Task: estimate the Stillinger-Weber (force field) result for tetragonal Hg3SeTe2 [I-4m2] (+1.2% shear strain between [100] and [001]).
Answer: energy relative to the unstrained structure 0.271 meV per atom and shearing stress 0.228 GPa

Task: estimate the PBEsol result for monoclinic PbCd2SeTe2 [Cm] (-1.5% uniaxial strain along [010]).
Answer: energy relative to the unstrained structure 0.776 meV per atom and longitudinal stress in uniaxial tension (+) or compression (−) -0.470 GPa

Q: What does PET-OMAD-S (machine-learned potential) give for orthorhombic W4Mo [Fmmm] (+2.4% uniaxial strain along [010], other dimensions held)?
A: The energy relative to the unstrained structure is 11.80 meV per atom and the longitudinal stress in uniaxial tension (+) or compression (−) is 9.826 GPa.

Q: What does SCAN give for rhombohedral Al2PAs [R3m] (+1.5% biaxial strain in the (0001) plane)?
A: The energy relative to the unstrained structure is 5.515 meV per atom and the average of the two in-plane principal stresses (tension taken as positive) is 2.695 GPa.

Q: What does r2SCAN give for Pb4SbAsBr2 [I-4m2] (+4.5% biaxial strain in the (001) plane, other dimensions held)?
A: The energy relative to the unstrained structure is 35.87 meV per atom and the average of the two in-plane principal stresses (tension taken as positive) is 3.442 GPa.

Q: What does MACE-MPA-0 (machine-learned potential) give for trigonal MgHg4S5 [P3m1] (-1% uniaxial strain along [1-100])?
A: The energy relative to the unstrained structure is 0.340 meV per atom and the longitudinal stress in uniaxial tension (+) or compression (−) is -0.409 GPa.

Q: What does PET-MAD-S 1.6 (machine-learned potential) give for rhombohedral CaTcF6 [R-3] (-1% biaxial strain in the (0001) plane)?
A: The energy relative to the unstrained structure is 0.381 meV per atom and the average of the two in-plane principal stresses (tension taken as positive) is -0.339 GPa.

Task: estimate the HSE06+D3(BJ) result for W2VSnS8 [Imm2] (-2.25% biaxial strain in the (010) plane).
Answer: energy relative to the unstrained structure 13.46 meV per atom and average of the two in-plane principal stresses (tension taken as positive) -5.451 GPa

Q: What does MACE-MPA-0 (machine-learned potential) give for tetragonal Hf4RhZn [P4/mmm] (+3% biaxial strain in the (001) plane, other dimensions held)?
A: The energy relative to the unstrained structure is 32.00 meV per atom and the average of the two in-plane principal stresses (tension taken as positive) is 8.289 GPa.

Q: What does r2SCAN give for monoclinic In3GaN2As2 [Cm] (+0.5% biaxial strain in the (010) plane)?
A: The energy relative to the unstrained structure is 0.566 meV per atom and the average of the two in-plane principal stresses (tension taken as positive) is 0.911 GPa.

Q: What does Stillinger-Weber (force field) give for 4H-ZnS (-0.5% uniaxial strain along [0001])?
A: The energy relative to the unstrained structure is 0.087 meV per atom and the longitudinal stress in uniaxial tension (+) or compression (−) is -0.354 GPa.

Q: What does SevenNet-0+D3(BJ) (machine-learned potential) give for tetragonal ZnSnSb2 [I-42d] (-0.75% biaxial strain in the (110) plane)?
A: The energy relative to the unstrained structure is 0.468 meV per atom and the average of the two in-plane principal stresses (tension taken as positive) is -0.318 GPa.